Computed values

compound; space group; theory; result
GdBi7In8S24; Cm; r2SCAN+rVV10; cell volume (80 atoms) 1986 Å³
ordered AlAs0.5Sb0.5; P3m1; DFT (LDA); "cell volume 101.1 Å³; number of atoms in the cell 4"
In2Ga2Se3Te; Pm; rev-vdW-DF2; "cell volume 230.6 Å³; number of formula units Z 1"
Co2MoN3; Imm2; DFT (r2SCAN); cell volume (Z = 2) 132.0 Å³
CoNi3Al2; P-3m1; DFT (r2SCAN); "cell volume 67.80 Å³; number of formula units Z 1"
NbTcAl; P4/nmm; DFT (r2SCAN); "cell volume (Z = 2) 92.70 Å³; volume per atom 15.45 Å³"
BaLa2NiO5; P-421m; r2SCAN+U; "cell volume (Z = 4) 553.7 Å³; volume per atom 15.38 Å³"
Pb4S3Te; C2/m; vdW-DF3-opt2; "cell volume 453.3 Å³; number of formula units Z 2"
ordered Hf1.5Zr0.5Ni2GaBi; C2; SG4; "cell volume 432.2 Å³; number of atoms in the cell 24"
CaSr3S4; P4/mmm; DFT (r2SCAN); "cell volume 212.9 Å³; number of formula units Z 1; volume per atom 26.62 Å³"